Calculated properties

* V2Ti2MgN5 in C2/m, u: 6.3, j: 0.7, double counting: fixed, bands: r2scan, kelvin: 600: r2SCAN+DMFT at 600 K with U = 6.3 eV, J = 0.7 eV and a fixed double counting proportion of states on the magnetic ions at the poorer edge of the DMFT band gap, defined as 0 if the gap is absent or set by a broad band 0.00 %
* FeAlB in Cmcm, j: 0.4, double counting: fixed, bands: r2scan, kelvin: 600: r2SCAN+DMFT at 600 K with J = 0.4 eV and a fixed double counting proportion of states on the magnetic ions at the poorer edge of the DMFT band gap, defined as 0 if the gap is absent or set by a broad band 0.00 %
* Cr3GaN in P-4m2: PBEsol+DMFT at 600 K proportion of states on the magnetic ions at the poorer edge of the DMFT band gap, defined as 0 if the gap is absent or set by a broad band 0.00 %
* CoFe3Y2Si4 in P4/nmm, double counting: fixed, bands: r2scan, kelvin: 300: r2SCAN+DMFT at 300 K with a fixed double counting proportion of states on the magnetic ions at the poorer edge of the DMFT band gap, defined as 0 if the gap is absent or set by a broad band 0.00 %
* PdNi in P-6m2: PBEsol+DMFT at 600 K with a fixed double counting proportion of states on the magnetic ions at the poorer edge of the DMFT band gap, defined as 0 if the gap is absent or set by a broad band 0.00 %
* ZnCoMg in Imma: r2SCAN+DMFT at 600 K with a fixed double counting proportion of states on the magnetic ions at the poorer edge of the DMFT band gap, defined as 0 if the gap is absent or set by a broad band 0.00 %
* Gd2CrNiSi4 in Pmmn, double counting: fixed, bands: r2scan, kelvin: 600: r2SCAN+DMFT at 600 K with a fixed double counting proportion of states on the magnetic ions at the poorer edge of the DMFT band gap, defined as 0 if the gap is absent or set by a broad band 0.00 %
* Nb4CrC4 in I4/m, double counting: fixed, bands: pbesol, kelvin: 600: PBEsol+DMFT at 600 K with a fixed double counting proportion of states on the magnetic ions at the poorer edge of the DMFT band gap, defined as 0 if the gap is absent or set by a broad band 0.00 %
* Mn2TcB in Cmcm, double counting: fixed, bands: pbesol, kelvin: 600: PBEsol+DMFT at 600 K with a fixed double counting proportion of states on the magnetic ions at the poorer edge of the DMFT band gap, defined as 0 if the gap is absent or set by a broad band 0.00 %
* VNb2O3 in P4/mmm, double counting: fixed, bands: pbesol, kelvin: 600: PBEsol+DMFT at 600 K with a fixed double counting proportion of states on the magnetic ions at the poorer edge of the DMFT band gap, defined as 0 if the gap is absent or set by a broad band 0.00 %
* AuPd6Fe in P4/mmm: PBEsol+DMFT at 600 K with a fixed double counting proportion of states on the magnetic ions at the poorer edge of the DMFT band gap, defined as 0 if the gap is absent or set by a broad band 0.00 %
* Ni3Fe3LiSiP3 in Amm2: PBEsol+DMFT at 600 K with a fixed double counting proportion of states on the magnetic ions at the poorer edge of the DMFT band gap, defined as 0 if the gap is absent or set by a broad band 0.00 %